Computed values

Rb2PdCl2F4 (space group I4/mmm) by r²SCAN + SOC -> hole-band spin splitting 0.00 meV, valence-band spin-splitting strength α_v 0.00 eV Å, conduction-band spin splitting 0.00 meV, coefficient α of the linear-in-k spin splitting in the conduction band 0.00 eV Å
Na3Eu(PO4)2 (space group C2/m, #12) by DFT-r2SCAN -> formation energy -2.64 eV atom⁻¹
Ag2MnI4 (space group P-42m, #111) by r²SCAN+U+rVV10 -> size of the spin moment per manganese atom with spin-orbit interaction included 4.52 Bohr magnetons
C5H7N11O6 (space group P-1, #2), at p = 4 GPa by HSE06+D3(BJ) -> calculated smallest direct gap 2.998 eV
ThRuGa2 (space group P21/m, #11) by DFT-r2SCAN -> density of states at the Fermi level 0.41 per eV per atom
SrPdGaAl (space group R3m) by DFT-r2SCAN -> formation energy -0.61 eV atom⁻¹
KGdCoO3 (space group Cmcm) by r²SCAN+U -> spin splitting between the valence band edges 0.56 eV, width of the fully spin-polarized energy window above the CBM 1.17 eV
Ti4GeC2Bi (space group P-6m2) by DFT-r2SCAN -> L* (CIELAB colour) 76, a* coordinate in CIELAB color space 1, CIELAB b* 6, C* (CIELAB color) 6
La6IrO12 (space group R-3, #148) by DFT-r2SCAN -> square root of the c-axis mean-square displacement (MSD) of La at 298 K 0.071 angstrom, r.m.s. amplitude of thermal vibration of La transverse to the c-axis at T = 298 K 0.073 angstrom, square root of the c-axis mean-square displacement (MSD) of Ir at 298 K 0.058 angstrom, r.m.s. amplitude of thermal vibration of Ir transverse to the c-axis at T = 298 K 0.061 angstrom, square root of the c-axis mean-square displacement (MSD) of O at 298 K 0.087 angstrom, r.m.s. amplitude of thermal vibration of O transverse to the c-axis at T = 298 K 0.090 angstrom
La4AgTe3 (space group Pm-3m) by DFT-r2SCAN -> shear modulus 23 GPa, E-modulus 61 GPa
alpha-Al2O3 (space group R-3c), vacancy of O next to interstitial H by PBE0 (remark: the atom fills the vacancy) -> association energy (positive if bound) for V_O⁰ + H_i⁺ -> (V_O-H_i)⁺ 3.42 eV
VNi3Rh (space group Cm) by DFT-r2SCAN -> main component V_zz of the EFG tensor at V -0.70 ×10²¹ V/m², quadrupole asymmetry parameter for vanadium 0.60, magnitude of e²qQ/h at the V site 0.883 MHz, highest V NQR frequency 0.182 MHz, main component V_zz of the EFG tensor at Rh -4.70 ×10²¹ V/m², quadrupole asymmetry parameter for rhodium 0.28